{"formula": "MnPdCo2", "sg": "P4mm", "xc": "PET-OMat-S (machine-learned potential)", "unit cell volume [Å³]": 101.1, "number of atoms in the cell": 8}
{"formula": "barium tantalum oxide (Ba₂Ta₃O₈)", "sg": "C2/m", "xc": "DFT-PBEsol", "unit cell volume (Z = 2) [Å³]": 398.0, "volume per atom [Å³]": 15.31}
{"formula": "Hf3PtSe8", "sg": "P-3m1", "xc": "r²SCAN+D3(BJ)", "unit cell volume (Z = 1) [Å³]": 290.5, "volume per atom [Å³]": 24.21}
{"formula": "cerussite (PbCO3)", "sg": "Pnma", "xc": "rVV10", "unit cell volume (Z = 4) [Å³]": 276.2}
{"formula": "cadmium cobalt telluride (CdCoTe₂)", "sg": "Cm", "xc": "PET-OMat-S (machine-learned potential)", "remark": "doubtful", "unit cell volume [Å³]": 245.8, "number of formula units Z": 2}
{"formula": "SnSi₅N₈", "sg": "Pm", "xc": "DFT-PBEsol", "unit cell volume [Å³]": 158.8, "number of formula units Z": 1}
{"formula": "zirconium vanadium oxide (ZrVO₄)", "sg": "P4̄m2", "xc": "DFT-PBEsol", "unit cell volume (6 atoms) [Å³]": 60.60, "volume per atom [Å³]": 10.10}
{"formula": "BaYB₂O₆", "sg": "R3̄", "xc": "rMS-RPBEl", "unit cell volume (hexagonal axes, 30 atoms) [Å³]": 449.8, "volume per atom [Å³]": 14.99}
{"formula": "intermetallic Ta₂AgAl", "sg": "Pmmm", "xc": "DFT-PBEsol", "unit cell volume [Å³]": 66.59, "number of formula units Z": 1}
{"formula": "Sr2Fe3Sb(PO4)6", "sg": "R3", "xc": "r²SCAN+U", "unit cell volume (hexagonal axes, 108 atoms) [Å³]": 1376}
{"formula": "Heusler Ru₂MnSi", "xc": "revTPSS", "unit cell volume [Å³]": 200.5, "number of formula units Z": 4}
{"formula": "intermetallic GdYBi₂", "sg": "R3̄m", "xc": "PET-OMat-S (machine-learned potential)", "unit cell volume (hexagonal axes) [Å³]": 388.3, "number of atoms in the cell": 12}
{"formula": "Zn₂GeSiP₄", "sg": "I4̄", "xc": "r²SCANh", "unit cell volume [Å³]": 309.9, "number of formula units Z": 2}
{"formula": "TiNbMo5", "sg": "Fmm2", "xc": "DFT-PBEsol", "unit cell volume (28 atoms) [Å³]": 437.2, "volume per atom [Å³]": 15.61}
{"formula": "tantalum iridium oxide (TaIrO₄)", "sg": "Pmn2₁", "xc": "DFT-r2SCAN", "unit cell volume (12 atoms) [Å³]": 137.1}
{"formula": "calcium beryllium oxide (CaBe₃O₄)", "sg": "Ama2", "xc": "DFT-HSE06", "unit cell volume (32 atoms) [Å³]": 307.2}
{"formula": "yttrium aluminum nitride (YAlN₂)", "sg": "R3m", "xc": "PET-OMAD-S (machine-learned potential)", "unit cell volume (hexagonal axes) [Å³]": 169.3, "number of atoms in the cell": 12}
{"formula": "W2Sn2SeTe7", "sg": "Pm", "xc": "rev-vdW-DF2", "unit cell volume [Å³]": 346.3, "number of atoms in the cell": 12}
{"formula": "BaCu2GeS4", "sg": "P3121", "xc": "revTPSS", "unit cell volume (24 atoms) [Å³]": 517.7}
{"formula": "IrRhCu2", "sg": "P4mm", "xc": "DFT-r2SCAN", "unit cell volume [Å³]": 51.34, "number of formula units Z": 1}
{"formula": "In5Al2Sb7", "sg": "R3m", "xc": "DFT-PBE", "unit cell volume (hexagonal axes, 42 atoms) [Å³]": 1468}
{"formula": "ordered BaHf₀.₅Zr₀.₂₅Ti₀.₂₅S₃", "sg": "I4mm", "xc": "DFT-r2SCAN", "unit cell volume [Å³]": 980.9, "number of atoms in the cell": 40, "volume per atom [Å³]": 24.52}
{"formula": "Y2Rh2Zn", "sg": "C2/c", "xc": "DFT-r2SCAN", "unit cell volume [Å³]": 397.6, "number of formula units Z": 4}
{"formula": "zinc-blende tin monosulfide", "xc": "DFT (LDA)", "unit cell volume (8 atoms) [Å³]": 256.4, "volume per atom [Å³]": 32.05}